LDA run on PbTiO2S [P4/mmm] finished: unit cell volume (Z = 1) = 73.44 Å³
r2SCAN run on CuS [R-3m] finished: unit cell volume (hexagonal axes) = 836.6 Å³, number of formula units Z = 24
PET-OMAD-S (machine-learned potential) run on vacancy-ordered double perovskite Cs2ZrBr6 [Fm-3m] finished: unit cell volume = 1256 Å³, number of atoms in the cell = 36, volume per atom = 34.90 Å³
LDA run on copper(III) fluoride (CuF3) [R-3c, rhombohedral] finished: unit cell volume (hexagonal axes, 24 atoms) = 260.2 Å³
r2SCAN run on B2Nb3S [P63/mmc, hexagonal] finished: unit cell volume = 162.4 Å³, number of atoms in the cell = 12
PBE run on AlAsIn5P5 [P1, triclinic] finished: unit cell volume (Z = 1) = 310.3 Å³
r²SCAN+rVV10 run on Zn3SbI2Cl [Pm] finished: unit cell volume = 216.1 Å³, number of formula units Z = 1, volume per atom = 30.87 Å³
PBEsol, at 300 K with vibrations, on the crystal relaxed again in that run on YGG (yttrium gallium garnet) finished: unit cell volume = 1864 Å³, number of formula units Z = 8
SevenNet-l3i5 (machine-learned potential) run on cerium(IV) silicate (CeSiO4) [I41/amd, tetragonal] finished: unit cell volume = 312.5 Å³, number of formula units Z = 4
r²SCAN+U run on BCoF5 [C2/c, monoclinic] finished: unit cell volume (Z = 4) = 357.3 Å³, volume per atom = 12.76 Å³
PBE run on normal spinel lithium tetrachlorozincate finished: unit cell volume = 1132 Å³, number of formula units Z = 8
revPBE run on scheelite-type calcium tungstate finished: unit cell volume = 337.4 Å³, number of atoms in the cell = 24, volume per atom = 14.06 Å³
r2SCAN run on MgBe2Se2S [Cc] finished: unit cell volume (Z = 4) = 453.5 Å³
EDIP (force field) run on hexagonal diamond silicon finished: unit cell volume (4 atoms) = 80.07 Å³
Stillinger-Weber (force field) run on Cd4S2SeTe [Pmm2, orthorhombic] finished: unit cell volume = 221.1 Å³, number of atoms in the cell = 8
PBE run on GeHfO6Sr2 [Fm-3m, cubic] finished: unit cell volume (40 atoms) = 507.9 Å³
r2SCAN run on wurtzite InAs [P63mc] finished: unit cell volume (4 atoms) = 114.0 Å³
r²SCAN+rVV10 run on Ba2DyS5Tl [Cmc21, orthorhombic] finished: unit cell volume (Z = 4) = 956.2 Å³, volume per atom = 26.56 Å³
PBEsol run on chalcopyrite ZnSnAs2 [I-42d] finished: unit cell volume = 400.2 Å³, number of atoms in the cell = 16, volume per atom = 25.01 Å³
r2SCAN run on Mg4CuAg [I422] finished: unit cell volume (12 atoms) = 229.4 Å³
r2SCAN run on Pd9Te2Ti [P4/mmm, tetragonal] finished: unit cell volume = 194.6 Å³, number of formula units Z = 1
r2SCAN run on HfSe8TiZr2 [I-42m, tetragonal] finished: unit cell volume = 571.1 Å³, number of formula units Z = 2
r²SCAN+D3(BJ)+SOC run on C2H3AuClN [P21/m, monoclinic] finished: unit cell volume = 219.5 Å³, number of formula units Z = 2, volume per atom = 13.72 Å³
PBE run on HfZrTiO6 [P3m1] finished: unit cell volume (9 atoms) = 94.57 Å³, volume per atom = 10.51 Å³